DFT results

[DFT (PBE)] spinel Si2GeN4: unit cell volume (Z = 8) = 503.2 Å³
[DFT (r2SCAN)] hexagonal barium platinate (BaPtO3) in P63mc: volume of the unit cell = 156.5 Å³, number of formula units Z = 2, volume per atom = 15.65 Å³